Computed values

r2SCAN+rVV10 with dielectric-dependent hybrid r2SCAN band edges gives cubic CdS(110) deposited on InAs(110) (remark: this method missed its lab check) a conduction band discontinuity ΔE_c (positive if higher in CdS) of 0.74 eV.